When Ge2Si (I4_1/amd, #141) (+1% biaxial strain in the (001) plane) is calculated with PET-OMAD-S (machine-learned potential), the E(ε) − E(0) is 1.573 meV per atom and the mean biaxial stress (tension positive) is 1.154 GPa.
We ran PET-OMAD-S (machine-learned potential) on zinc-blende GaSb (F-43m, #216) (+1.5% biaxial strain in the (110) plane) and found that its E(ε) − E(0) is 3.808 meV per atom and its mean biaxial stress (tension positive) is 1.418 GPa.
We ran PET-OMat-S (machine-learned potential) on ilmenite-type NaNbO3 (R-3) (+2% uniaxial strain along [11-20], other dimensions held) and found that its E(ε) − E(0) is 2.985 meV per atom and its uniaxial stress (+ tensile, − compressive) is 3.519 GPa.
We ran LAK on CuAu-ordered InGaP2 (P-4m2) (+3% biaxial strain in the (001) plane) and found that its E(ε) − E(0) is 12.85 meV per atom and its mean biaxial stress (tension positive) is 2.965 GPa.
We ran PET-OMat-S (machine-learned potential) on zinc-blende SZn (+3% biaxial strain in the (001) plane, other dimensions held) and found that its E(ε) − E(0) is 16.28 meV per atom and its mean biaxial stress (tension positive) is 4.025 GPa.
We ran PET-OMat-S+D3(BJ) (machine-learned potential) on Cl8ScTa (P2, #3) (-1% biaxial strain in the (001) plane) and found that its E(ε) − E(0) is 0.619 meV per atom and its mean biaxial stress (tension positive) is -0.386 GPa.
When a sheet of SnPtSe4 (-1.2% biaxial strain in its plane) is calculated with PBEsol, the E(ε) − E(0) is 3.460 meV per atom and the average in-plane stress (tensile positive) is -1.087 N/m.
When alpha-GeTe (R3m, #160) (+1.5% biaxial strain in the (0001) plane) is calculated with rSCAN, the E(ε) − E(0) is 3.390 meV per atom and the mean biaxial stress (tension positive) is 1.342 GPa.